Simulation summary

Mg2Pt3O8 (C2/m, No. 12), substitutional aluminum impurity at the magnesium site by hybrid DFT (HSE06) => (+1/0) CTL above the VBM 1.90 eV, donor ionization energy (+1/0) 1.14 eV, acceptor ionization energy (0/−1) 2.36 eV, (0/−1) CTL below the CBM 0.68 eV
KPb2Br5 (I4/mcm, No. 140), conduction-band electrons by r²SCAN + spin-orbit coupling => Seebeck coefficient at 900 K and a carrier concentration of 1e+18 cm⁻³ -665 μV/K, Seebeck coefficient at 900 K and a carrier concentration of 1e+19 cm⁻³ -467 μV/K, Seebeck coefficient at 900 K and a carrier concentration of 1e+20 cm⁻³ -272 μV/K, Seebeck coefficient at 900 K and a carrier concentration of 1e+21 cm⁻³ -106 μV/K
Ga4N2PAs (Cm, No. 8) by TASK => theoretical E_gap 0.0 eV
CaFeP2O7 (P2_1/c, No. 14) by r²SCAN+U => E above hull 20 meV atom⁻¹, ρ_calc 3.43 g/cc
C4H14N2O16Se6Zn2 (P-1) by r²SCAN + spin-orbit coupling => r2SCAN Eg w/ SOC 4.13 eV
Y6MgIn (P4/mmm) by DFT (r2SCAN) => In magnetic moment -0.07 μB
CsPbBr3 (I4/mcm) by PBE0-1/3 => theoretical E_gap 3.6 eV
Cu2Al2SeS3 (001) (C2, No. 5), top layer Cu, then Se, from the bulk band edges by hybrid DFT (HSE06) => CBM depth below vacuum 3.1 eV
Ga3NP2 (R3, No. 146), neutral missing phosphorus atom (site 1 of 2), 24-atom simulation cell by DFT (r2SCAN) => average nearest-neighbor outward relaxation at the defect site -0.264 Å, largest displacement of a host atom 0.674 Å
Cu4SnP10 (R3m, No. 160), conduction-band electrons by HSE06 + spin-orbit coupling => Seebeck coefficient at 300 K and a carrier concentration of 1e+18 cm⁻³ -317 μV/K, Seebeck coefficient at 300 K and a carrier concentration of 1e+19 cm⁻³ -163 μV/K, Seebeck coefficient at 300 K and a carrier concentration of 1e+20 cm⁻³ -84 μV/K, Seebeck coefficient at 300 K and a carrier concentration of 1e+21 cm⁻³ -35 μV/K
Ti3VCN (Imm2, No. 44) by HISS => mean density of states in a window of roughly ±0.2 eV centred on EF 0.272 states/eV per atom
SrPtIrO6 (P312, No. 149) by DFT (r2SCAN) => E above hull 0.0 meV atom⁻¹, cohesive energy Ec 4.83 eV/atom, ρ_calc 7.47 g/cc, heat of formation with spin-orbit effects included -1.339 eV/atom
Ca3Y5 (P4/mmm, No. 123) by DFT (r2SCAN) => plasma frequency 1.39 eV, r.m.s. Fermi speed 2.32 ×10⁵ m/s, resistivity–mean free path product (ρλ) 63.2 ×10⁻¹⁶ Ω m², ωp,min 0.35 eV, maximum plasma energy ħω_p 1.69 eV, best-axis ρλ 43.6 ×10⁻¹⁶ Ω m²
FeNiAl5 (Cmcm), (010) surface, no spin by DFT (r2SCAN) => workfunction 4.4 eV
P-4m2 Ga2AsP (100) [zincblende (110)]/F-43m CuBr (110) by r²SCAN+rVV10 with dielectric-dependent hybrid r²SCAN band edges (remark: not checked against measurements) => hole barrier from Ga2AsP into CuBr 0.65 eV, electron barrier from CuBr into Ga2AsP -0.19 eV
orthorhombic perovskite gadolinium orthogallate, neutral missing gadolinium atom, gadolinium chemical potential at its upper limit by DFT (r2SCAN) => E_f (unrelaxed) 15.15 eV, ΔM_net 6 μB
C18H20B2F6MnN12Sb (P-1, No. 2) by r²SCAN+rVV10 => magnitude of the Sb quadrupole coupling constant 5.78 MHz, highest Sb NQR frequency 1.55 MHz, Vzz(B) -1.56 ×10²¹ V/m², ηQ(B) 0.03, magnitude of the B quadrupole coupling constant 1.53 MHz, highest B NQR frequency 0.767 MHz
BaGa(BO3)F2 (10-10) (P6_3/m, No. 176), top layer a half layer of Ba, then O by DFT (r2SCAN) => perpendicular relaxation of the outermost barium atoms away from the slab's central plane -0.23 Å
Rb4AmF10 (C2/m, No. 12) by r²SCAN shifted to the HSE06 gap => theoretical optical absorption onset relative to Eg 0.79 eV, threshold energy for direct absorption of 10 per micrometer 3.48 eV, α_direct at λ = 589 nm 0.00 per μm, limiting efficiency of a 0.5-micrometre-thick solar cell based on the direct absorption spectrum 2.3 %
Mg2ZnP2 (P3m1, No. 156), calculated at 300 K by DFT (r2SCAN) => lattice thermal conductivity (kL) 2.0 W/(m·K), isotopically pure κph 2.0 W/(m·K), lattice thermal conductivity including grain-boundary scattering (100 nm grains) 1.6 W/(m·K), thermal diffusivity due to phonons 0.97 mm²/s, isochoric volumetric heat capacity 2.05 MJ/(m³ K), heat-capacity-weighted anharmonic phonon linewidth as a percentage of frequency 4.9
La2RhGa4Sn2 (I4/mmm, No. 139) by DFT (r2SCAN) => NN Rh–Ga separation 2.54 Å, NN Rh–Sn separation 2.66 Å, NN La–Ga separation 3.28 Å
Y2PdGa (P4/mmm, No. 123) by DFT (PBEsol) => frequency of the lowest Γ-point optical mode (negative values denote imaginary frequencies) 81.84 1/cm
ZrTi2Pt (Ama2, No. 40), using the Ti2VPt cell parameters by hybrid DFT (HSE06) => mean density of states in a window of roughly ±0.2 eV centred on EF 0.744 states/eV per atom
tantalum(V) nitride (Cmcm, No. 63), substitutional yttrium impurity at the tantalum site, Wyck. 4c, x/a = 0, y/b = 0.2, z/c = 0.25 by r²SCAN with HSE06 band edges (remark: further charges may be stable) => no. of unpaired electrons for defect charge +4 0.00, no. of unpaired electrons for defect charge +3 1, no. of unpaired electrons for defect charge +2 0.00, no. of unpaired electrons for defect charge -2 0.00
CsAuClF2 (C2/m, No. 12) by MGGAC (remark: doubtful) => electron effective mass 6.90 m_e
CaLa4Zn (P4/mmm, No. 123) by DFT (r2SCAN) => shear modulus μ 16.6 GPa, Young's modulus 41.0 GPa, ν 0.24, ρ_calc 5.17 g/cc, incompressibility K 25.8 GPa, elastic anisotropy (universal index) 0.99
Pd2Sn (P6_3/mmc, No. 194) by DFT (r2SCAN) => bare conduction-electron plasma energy Ep 6.46 eV, minimum principal-axis bare plasma energy ħω_p,min 5.23 eV, lowest plasmon energy 11.89 eV, plasmonic figure of merit −ε′/ε″ at 633 nm 0.54, solar-weighted absorptance of an optically thick sample 37 %, daylight transmittance of a 10 nm film 37 %
YPtP (P-6m2, No. 187) by PBEsol + spin-orbit coupling => root-mean-square Fermi velocity 0.57 ×10⁶ m/s, logarithmic moment ωln of the Eliashberg function 13 meV, Allen–Dynes root-mean-square phonon frequency ω2 19 meV, λ⟨ω²⟩ 160 meV², phonon energy at which the cumulative electron-phonon coupling λ(ω) reaches half its total 15 meV, phonon cutoff energy 47 meV
Gd3WO6(BO3) (P6_3, No. 173) by DFT (r2SCAN) => mn* parallel to the (001) plane 4.4 m_e, electron effective mass along the c axis 1.9 m_e
pyrochlore lutetium pyrogermanate (Fd-3m, No. 227) by DFT (r2SCAN) => averaged Lu self-IFC 233 N/m, averaged Ge self-IFC 421 N/m, averaged O self-IFC 250 N/m
C2/m Sr2Ru3O10 (10-1)/Pnma Ir2Si (001) interface by r²SCAN+rVV10 => interfacial work of separation 3.02 J m⁻², shortest nearest-neighbour distance across the interface 1.65 Å, contact potential Vc 0.136 eV
CdZn3Se3Te (R3m, No. 160) by Stillinger-Weber (force field) => frequency of the lowest Γ-point optical mode (negative values denote imaginary frequencies) 96.14 1/cm